Simulation summary

| Crystal | Space group | Case | Theory | Remark | Result | measured |
|---|---|---|---|---|---|---|
| B11 AuTi | - | Pd_Au defect, 1 in 16 | HSE06 hybrid DFT | - | energy of substitution -0.41 eV | - |
| Ga2InNi | Cmcm, #63 | - | r2SCAN meta-GGA | - | shortest Ni–Ga distance 2.53 Å; shortest Ni–In distance 2.55 Å | - |
| SnIn2CdBr6 | P4mm, #99 | - | r2SCAN+rVV10 | - | EFG Vzz (Sn) -6.30 ×10²¹ V/m²; ηQ(Sn) 0.00 | - |
| Ba5Ru2O9Br2 | P63/mmc | at 600 K | r2SCAN meta-GGA | - | a-axis lattice thermal conductivity 0.89 W m⁻¹ K⁻¹; b-axis lattice thermal conductivity 0.89 W m⁻¹ K⁻¹; lattice thermal conductivity κl in the c direction 0.47 W m⁻¹ K⁻¹ | - |
| Ni2Nb4N | Fd-3m, #227 | - | r2SCAN meta-GGA | without LO-TO splitting | top zone-centre optical mode 588 1/cm | - |
| La2FeSbO7 | Imma | at 300 K | r2SCAN+U | - | 50% quantile of the κL-weighted phonon frequency distribution for a 100 nm grain size 72 1/cm; 90% quantile of the κL-weighted phonon frequency distribution for a 100 nm grain size 275 1/cm | - |
| CdClI | Cm, #8 | Cm order with 50% unlike pairs | MACE-MPA-0+D3(BJ) (machine-learned potential) | - | energy difference ΔE with respect to the C2/m ordered configuration 32.65 meV atom⁻¹ | - |
| ZrTi2MoGe2 | P4mm | - | HSE06 hybrid DFT | - | cell volume per atom 16.5 Å³ per atom | - |
| cubic diamond (carbon) | - | I_C defect | HSE06 hybrid DFT | - | free-to-bound emission linewidth at room temperature (electron capture in charge state +2) 0.48 eV | - |
| Rh8MgLa3 | R3m, #160 | - | r2SCAN meta-GGA | - | cell volume per atom 18.1 Å³ per atom | - |
| β-quartz-type aluminum arsenate | - | - | r2SCAN meta-GGA | - | D_calc 2.88 g/cm^3; ΔE vs. competing phases 37 meV atom⁻¹; cohesive energy 5.11 eV per atom | AlAsO4 (trigonal, P3121): density = 3.359 g/cm³ |
| Mg2CdZn2Te5 | I-4m2 | Li on Zn's site, in the growth that favours it most | r2SCAN+rVV10 with HSE06 band edges | - | E_f(q = +1, EF = E_VBM) 1.24 eV; E_f(q = 0, EF = E_VBM) 1.02 eV; E_f(q = -1, EF = E_VBM) 1.14 eV | - |
| ErMg2 | P63/mmc | - | r2SCAN meta-GGA | - | CIELAB lightness 75; CIE 1976 a* coordinate 3; yellowness (b*) -8; C* value in CIELAB color space 9 | - |
| ordered LiCl0.75Br0.25 | Pm-3m, #221 | - | HSE06+BSE | - | binding energy Eb of the lowest-energy direct exciton 0.680 eV; EX (lowest bright state) 6.617 eV; index of refraction n at a wavelength of 589 nm accounting for electron-hole attraction 1.897 | - |
| monoclinic PbTi3O7(001) with a trigonal MgBr2(0001) overlayer | - | - | r2SCAN+rVV10 | - | W_sep 0.321 J/m²; minimum interfacial distance 3.05 Å; interfacial dipole -0.626 eV | - |
| AlZnTi | P-6m2, #187 | - | GGA-PBEsol | - | cell volume per atom 15.1 Å³ per atom | - |
| AlNiY | Pnma, #62 | - | r2SCAN meta-GGA | - | EFG Vzz (Y) 5.68 ×10²¹ V/m²; ηQ(Y) 0.07; EFG Vzz (Ni) 5.84 ×10²¹ V/m²; ηQ(Ni) 0.71; unsigned quadrupole coupling constant (QCC) of Ni 22.9 MHz; highest nuclear quadrupole resonance frequency of nickel 12.3 MHz | - |
| CuC4NH3I | P-1, #2 | atomically thin sheet, 2 layers | MACE-MPA-0+D3(BJ) (machine-learned potential) | - | cleavage energy Ecl 0.24 J/m² | - |
| Mg3Rh2 | I4/mmm | - | r2SCAN meta-GGA | - | heat of formation -0.45 eV per atom | - |
| InAlWO6 | P-31c | - | r2SCAN meta-GGA | - | rms displacement of In along c at 298 K 0.061 Å; In RMS displacement ⊥ c at 298 K 0.067 Å; rms displacement of Al along c at 298 K 0.074 Å; Al RMS displacement ⊥ c at 298 K 0.060 Å; rms displacement of W along c at 298 K 0.063 Å; W RMS displacement ⊥ c at 298 K 0.053 Å | - |
| GeB2S4 | Cccm, #66 | - | r2SCAN meta-GGA | - | electron effective mass mn* (density of states) 1.4 m0; CB effective density of states at room temperature 4e+19 cm⁻³; ΔE to next CB 0.06 eV; effective hole mass 0.59 m0; valence-band density-of-states effective mass 1.6 m0; hole effective density of states (Nv) at room temperature 5.3e+19 cm⁻³ | - |
| BeB2O4 | I-42d, #122 | - | G₀W₀@r2SCAN | - | calculated minimum direct gap minus fundamental gap from G0W0, excluding exciton binding 0.21 eV | - |
| Au4Pd5Ni | P4/mmm, #123 | - | r2SCAN meta-GGA | - | volume dependence of the magnetic moment, ∂ln m/∂ln V 0.38; bulk modulus (K) 172 GPa | - |
| Fe3CaSi2 | P6/mmm, #191 | - | r2SCAN meta-GGA | - | CIELAB lightness 76; CIE 1976 a* coordinate 5; yellowness (b*) 0.00; C* value in CIELAB color space 5 | - |
| ZnSnNb2O8 | C2/c | - | r2SCAN meta-GGA | - | D_calc 6.02 g/cm^3; ΔE vs. competing phases 7 meV atom⁻¹; cohesive energy 5.81 eV per atom | - |
| UMgRbCl6 | P-31c, #163 | - | r2SCAN+U shifted to the HSE06 gap | - | photon energy at which the direct absorption coefficient reaches 1 μm⁻¹ 3.21 eV; calculated absorption edge offset above Eg 0.00 eV; photon energy at which the direct absorption coefficient reaches 10 μm⁻¹ 3.53 eV; direct absorption coefficient at 589 nm 0.00 per μm; ideal solar cell efficiency for a 0.5 μm thick absorber with direct absorption only 2.7 % | - |
| Sr2NO6H3 | P-62m, #189 | - | r2SCAN meta-GGA | - | root-mean-square displacement of Sr along one axis at 0 K 0.042 Å; root-mean-square displacement of N along one axis at 0 K 0.057 Å; root-mean-square displacement of H along one axis at 0 K 0.152 Å; root-mean-square displacement of O along one axis at 0 K 0.074 Å | - |
| Pt4NiLa2Si3 | P-4m2, #115 | - | r2SCAN meta-GGA | - | EFG Vzz (La) 3.26 ×10²¹ V/m²; ηQ(La) 0.98; unsigned quadrupole coupling constant (QCC) of La 16.2 MHz; highest nuclear quadrupole resonance frequency of lanthanum 3.12 MHz; ηQ(Ni) 0.00 | - |
| OsY4Br4 | C2/c, #15 | at 300 K | r2SCAN+rVV10 | - | 50% quantile of the κL-weighted phonon frequency distribution for a 100 nm grain size 41 1/cm; 90% quantile of the κL-weighted phonon frequency distribution for a 100 nm grain size 117 1/cm | - |
| PaFrCl6 | R-3m, #166 | - | r2SCAN+rVV10 | - | unsigned quadrupole coupling constant (QCC) of Cl 6.25 MHz; highest nuclear quadrupole resonance frequency of chlorine 3.26 MHz | - |
| melt-quenched amorphous SiN0.562 (mass density 2.281 g cm⁻³) | - | - | r2SCAN+rVV10 | a learned potential made the glass; this method failed its lab check; its conductivities tend to be low | harmonic (Allen-Feldman) thermal conductivity at 600 K 0.885 W m⁻¹ K⁻¹ | - |
| In2GeTe6 | C2/c, #15 | - | r2SCANh | - | heat of formation -0.21 eV per atom | - |